Calculated properties

P2 Sc1 Sn1(101̄4) surface [R3̄m, rhombohedral]
functional: r2SCAN
surface energy: 0.52 J/m²

O6 Sc3 Y1(301̄) surface [P2₁/m, monoclinic], 2 O termination above O
functional: r2SCAN
surface energy: 1.22 J/m²

Nb6 Pd1 Rh1(101) surface [P4/mmm, tetragonal]
functional: r2SCAN
surface energy: 2.49 J/m²

Sr2Ni9Ge [Cmmm], (101) surface
functional: r2SCAN
surface energy: 1.49 J/m²

Ge1 Zr2(001) surface [P4/nmm, tetragonal], 7.7 Å film
functional: PET-MAD-S 1.6 (machine-learned potential)
surface energy: 1.69 J/m²

Al4 Sn1 Te4(201) surface [Pa3̄, cubic]
functional: r2SCAN
surface energy: 0.46 J/m²

O2 Sb1 Sc2(001) surface [I4/mmm, tetragonal]
functional: r2SCAN
surface energy: 0.92 J/m²

Al2 Mn6 Nb1 Ti3(011̄3) surface [P3m1, trigonal]
functional: r2SCAN
surface energy: 2.13 J/m²

In3AlO6 [R-3], (21-31) surface
functional: r2SCAN
remark: may be polar
surface energy: 1.32 J/m²

As1 Bi2 Se1(011̄8) surface [R3̄m, rhombohedral]
functional: r²SCAN+rVV10
remark: perhaps lowered by a distortion
surface energy: 0.31 J/m²

Cl2 O7 Pr2 Ta2(401̄) surface [C2/m, monoclinic], Cl termination above O
functional: r2SCAN
surface energy: 0.83 J/m²

MnFe3Al2 [Cmmm], (110) surface, ending in half a plane of Fe over Al, Fe and Mn
functional: r2SCAN
surface energy: 2.20 J/m²